First-principles data

crystal	symmetry	method	result
K$_2$Tb$_2$ZrSe$_6$	No. 12	r2SCAN+rVV10	nearest-neighbour bond length d(Zr–Se) 2.72 Å; nearest-neighbour bond length d(Tb–Se) 2.86 Å; nearest-neighbour bond length d(K–Se) 3.25 Å
KYb3F10	Fm-3m	DFT (r2SCAN)	formation energy relative to the convex hull 0.0 meV per atom; E$_{coh}$ per atom 5.13 eV per atom; mass density 6.74 g/cm^3; spin-orbit-corrected formation energy per atom -4.036 eV per atom